First-principles data

Compound & Symmetry & Method & Mean Bader charge (Ag) [e] & Mean Bader charge (Zn) [e] & Mean Bader charge (Al) [e] \\
\hline
Ag₆ZnAl₂ & C2/c, #15 & r2SCAN & -0.44 & 0.33 & 1.17 \\